Simulation summary

- La<sub>8</sub>Te (P-62m): r²SCAN plasma frequency 2.19 eV, rms Fermi velocity 2.28 ×10⁵ m/s, resistivity times mean free path 25.7 ×10⁻¹⁶ Ω m², lowest plasma frequency 2.03 eV, highest plasma frequency 2.48 eV, resistivity times mean free path along best axis 20.8 ×10⁻¹⁶ Ω m²
- Ti<sub>3</sub>Ga<sub>7</sub> (C2/m): r²SCAN plasma frequency 3.75 eV, rms Fermi velocity 4.29 ×10⁵ m/s, resistivity times mean free path 16.2 ×10⁻¹⁶ Ω m², lowest plasma frequency 3.45 eV, highest plasma frequency 3.93 eV, resistivity times mean free path along best axis 14.1 ×10⁻¹⁶ Ω m²
- rhombohedral Bi (01-12)/rhombohedral ScAlCO (01-12) interface: r2SCAN+rVV10 with HSE06 band edges (remark: this method failed a lab check: a barrier's change between two metals on one substrate) electron barrier 0.54 eV, hole barrier 0.62 eV
- Rh<sub>4</sub>Zn<sub>2</sub>GaSi (P4/mmm): r²SCAN (remark: metallic, and in good metals electrons carry most of the heat) bulk over shear modulus 2.31, longitudinal sound speed 5.86 km/s, transverse sound speed 3.07 km/s, mean sound speed 3.43 km/s, Debye temperature 434 K, minimum lattice thermal conductivity 1.2 W/(m K)
- Li<sub>2</sub>Sn(OH)<sub>6</sub> (lithium hexahydroxostannate) (P2<sub>1</sub>/c), (011) surface plane: r²SCAN surface energy 0.4 J/m2
- ordered Hg<sub>0.2</sub>Zn<sub>0.8</sub>Te (R3m), [1-100] axis strained by +3%, remaining dimensions unchanged: Stillinger-Weber (force field) lowest optical phonon at the zone centre (negative if imaginary) 26.88 cm⁻¹
- TiCu<sub>4</sub>Zn (F-43m): r²SCAN field gradient Vzz (Ti) 0.00 ×10²¹ V/m², field gradient Vzz (Cu) -5.96 ×10²¹ V/m², field gradient's asymmetry (Cu) 0.00, quadrupole coupling size (Cu) 31.7 MHz, highest NQR line (Cu) 15.9 MHz, field gradient Vzz (Zn) 0.00 ×10²¹ V/m²
- LaRhPF (P4/nmm): r²SCAN absorption of a small sphere in water (400 to 700 nm) 14 μm²/μm³, absorption of a small sphere in water (700 to 1350 nm) 5.4 μm²/μm³
- Na<sub>3</sub>Cu<sub>3</sub>As<sub>2</sub> (R-3m): r²SCAN quadrupole coupling size (As) 5.09 MHz, highest NQR line (As) 2.54 MHz
- Ba<sub>3</sub>Sc<sub>2</sub>O<sub>5</sub>S (P4/mmm), conduction electrons: r2SCAN + spin-orbit coupling Seebeck coefficient at 600 K (doping 1e+18 per cm³) -547 μV/K, Seebeck coefficient at 600 K (doping 1e+19 per cm³) -351 μV/K, Seebeck coefficient at 600 K (doping 1e+20 per cm³) -175 μV/K, Seebeck coefficient at 600 K (doping 1e+21 per cm³) -56 μV/K
- Sr<sub>8</sub>ZnBi<sub>5</sub> (I-4), H<sub>i</sub><sup>×</sup>, 28 atoms per supercell, pure elements as reference: LDA (remark: doubtful: it includes the strain energy of another functional's geometry) defect formation energy -0.7 eV
- Tl<sub>2</sub>Mn<sub>2</sub>SbSe<sub>6</sub> (C2/m): HSE06 calculated band gap 0.0 eV
- Ti<sub>2</sub>Ta<sub>2</sub>NbC<sub>5</sub> (R3m): r²SCAN reflectance (450 nm) 38 %, reflectance (550 nm) 35 %, reflectance (633 nm) 38 %, reflectance (650 nm) 40 %
- Rh<sub>5</sub>Sn<sub>7</sub> (I4mm), V<sub>Rh</sub><sup>×</sup> (10-fold site), 36-site supercell: HSE06 density of states within about 0.4 eV of the Fermi level 0.313 states/eV per atom
- GeAs2-type silicon diphosphide: HSE06 + spin-orbit coupling undoped Seebeck coefficient (900 K) -588 μV/K
- CaTlSCl, atomically thin sheet, parallel-stacked bilayer, Tl on top of S: HSE12s calculated band gap 1.4 eV
- PbSe<sub>3</sub> (Pnma): r2SCAN+rVV10 volume 28 Å³/atom
- PtNi4 (I4/m), -3% uniaxial strain along [110]: GGA-PBEsol density of states within about 0.2 eV of the Fermi level 1.474 states/eV per atom, spin polarisation near the Fermi level -71.86 %, largest spin moment on one atom 0.673 μB, energy relative to the unstrained cell 7.431 meV/atom, uniaxial stress, positive in tension -6.890 GPa
- SrSiTeO<sub>6</sub> (P-6c2), at the lattice parameters of BaSiTeO<sub>6</sub>: r2SCAN+D3(BJ)-ATM lowest optical phonon at the zone centre (negative if imaginary) 48.66 cm⁻¹, mean electronic relative permittivity 3.069, long-wavelength refractive index (mean over directions) 1.752, birefringence (extraordinary less ordinary index) -0.127
- Si<sub>2</sub>Te<sub>2</sub>I (P-1), atomically thin sheet, 1L: rVV10 cleavage energy 0.3 J/m2
- C<sub>9</sub>H<sub>5</sub>ClN<sub>2</sub>O<sub>2</sub> (P-1): r2SCAN+rVV10 nearest neighbours (C–H) 1.08 Å, nearest neighbours (C–N) 1.30 Å, nearest neighbours (C–C) 1.35 Å, nearest neighbours (C–O) 1.35 Å, nearest neighbours (C–Cl) 1.73 Å
- Nd<sub>2</sub>CoGe<sub>2</sub> (C2/m): r²SCAN (remark: 4f moments left out) log moment slope with log volume 1.36, hydrostatic bulk modulus 68.9 GPa
- BiPtSbO6 (P-31c, no. 163): r²SCAN mean Bader basin volume (Bi) 17.9 Å³, mean Bader basin volume (Pt) 12.6 Å³, mean Bader basin volume (Sb) 9.2 Å³, mean Bader basin volume (O) 13.4 Å³
- Y3In3TiS8 (R-3m), holes: r2SCAN + spin-orbit coupling (remark: The undoped crystal's own electrons and holes change the coefficient by 10 μV/K or more up to 10¹⁹ per cm³ at 300 K, up to 10¹⁹ at 600 K and up to 10²⁰ at 900 K, and the second set's often at heavier doping and lower temperature too. Those values hang on the gap, and on giving electrons and holes the same relaxation time. r2SCAN usually makes a gap too narrow. HSE06 gives these bands a gap of 0.30 eV) Seebeck coefficient at 300 K (doping 1e+18 per cm³) 68 μV/K, Seebeck coefficient at 300 K (doping 1e+19 per cm³) 97 μV/K, Seebeck coefficient at 300 K (doping 1e+20 per cm³) 50 μV/K